Simulation summary

| Formula | Space group | Case | Functional | Remark | Result |
|---|---|---|---|---|---|
| Zn$_{4}$O(AsO$_{4}$)$_{2}$ | P2$_{1}$/c | Zn vacancy (V$_{Zn}$), crystallographic site 4e, x/a = 0.29, y/b = 0.74, z/c = 0.96 | r2SCAN with HSE06 band edges | - | transition level above valence band (+3/+2) 0.45 eV; transition level below conduction band (+3/+2) 3.36 eV; transition level above valence band (+2/0) 0.66 eV; transition level below conduction band (+2/0) 3.15 eV; transition level above valence band (0/-1) 0.86 eV; transition level below conduction band (0/-1) 2.94 eV |
| MgThNpO₆ | #163 | - | r2SCAN+U | - | magnetic moment 0.00 μB per atom |
| RaZnO$_{2}$ | P3$_{1}$21 | - | r2SCAN | - | hole mass (in the ab plane) 3.0 m_e; hole mass (along c) 3.9 m_e |
| CoAsO$_{4}$ | C2/m | under an applied pressure of 6 GPa | r2SCAN+D3(BJ) | - | calculated smallest direct gap 2.086 eV |
| Ba$_{2}$LuWO$_{6}$ | R$\bar{3}$m | - | r2SCAN+U shifted to the HSE06 gap | - | calculated onset above band gap 0.50 eV; onset of direct absorption at 10 per μm 1.40 eV; direct absorption at 589 nm 1.2 per μm; efficiency of an ideal solar cell 0.5 μm thick by direct absorption 14.4 % |
| CaZnOS | P6$_{3}$mc | O antisite on the S site (O$_{S}$) | DD-RSH-CAM | further charges may be stable | transition level above valence band (+2/0) 0.19 eV; transition level below conduction band (+2/0) 4.78 eV; transition level above valence band (0/-2) 4.56 eV; transition level below conduction band (0/-2) 0.41 eV |
| CaCu3MnRu3O12 | R-3 | - | r2SCAN+U | - | site moments (Cu) 0.57 μB; site moments (Mn) 3.55 μB; site moments (Ru) -1.13 μB |
| Sr$_{3}$O(CO$_{4}$) | I4/mcm | interstitial Li (Li$_{i}$) | r2SCAN with HSE06 band edges | further charges may be stable | zero phonon line (hole capture at charge 0) 5.53 eV; relaxation energy (hole capture at charge 0) 1.37 eV; mean phonon energy (hole capture at charge 0) 50 meV; classical barrier to nonradiative capture (hole capture at charge 0) 3.15 eV; emission peak if radiative (hole capture at charge 0) 4.16 eV; emission width at 300 K (hole capture at charge 0) 0.71 eV |